First-principles data

AgCrS2 [P63/mmc] by r²SCAN => silver 4d occupation number per atom 9.8, occupied Ag 4d band center relative to the valence band maximum -3.77 eV, chromium 3d occupation number per atom 4.7, occupied Cr 3d band center relative to the valence band maximum -2.16 eV, sulfur 3p occupation number per atom 4.7, occupied S 3p band center relative to the valence band maximum -3.11 eV
Mg2GaO5B [Pbam] by r²SCAN => bulk modulus 174 GPa
InBiSe3 [R3m], calculated at 300 K by r2SCAN+rVV10 => ω at 50% κph accumulation 30 1/cm, ω at 90% κph accumulation 93 1/cm
RbZnRuBr6 [P312] by r2SCAN+rVV10 => valence band effective density of states Nv at room temperature 3.1e+20 per cm³, splitting between the top valence band and the next same-spin band 0.04 eV, absolute energy difference between the majority- and minority-spin VBMs 0.26 eV
Mn3Li2SbO8 [P-1] by r2SCAN+U => depth of the other spin channel's band edge below the valence band maximum 0.27 eV, energy separation between the spin-up and spin-down conduction band minima 0.03 eV
La5Rh2Ag2 [Cmce] by r²SCAN => Vzz(Rh) -3.77 ×10²¹ V/m², ηQ(Rh) 0.05, Vzz(Ag) 4.77 ×10²¹ V/m², ηQ(Ag) 0.52
PdCo4Mn [P2/m] by PBEsol+DMFT => maximum dynamically screened moment of a d shell in the paramagnetic state 3.630 μB, instantaneous d-shell moment (maximum over sites) 3.770 μB
C4H12N4O7Zn [P-1] by r2SCAN+rVV10 => Vzz(Zn) -9.22 ×10²¹ V/m², ηQ(Zn) 0.60, Zn quadrupolar coupling constant CQ (absolute value) 27.2 MHz, frequency of the uppermost Zn NQR line 7.68 MHz
LiNbO3-type ZnGeO3 by PBEsol => lowest zone-centre optic mode frequency (negative when imaginary) 122.5 1/cm, lattice thermal conductivity at room temperature, averaged over x, y and z 9.829 W/m·K, phonon thermal conductivity κph in the plane normal to c at room temperature 9.706 W/m·K, lattice thermal conductivity in the c direction at room temperature 10.07 W/m·K, lattice thermal conductivity (κxx + κyy + κzz)/3 at room temperature with one isotope per element 10.01 W/m·K
ScYSb [P4/nmm] by r²SCAN => magnetization M 0.12 μB per atom
C10H10Cl2HgN6O2 [P-1] by HSE06 => computed Eg 3.51 eV
MnB2 [P6/mmm] by GW (G₀W₀@PBE) (remark: not the ground state) => computed Eg 0.00 eV; vs lab value: band gap = 0 eV (a metal, no gap)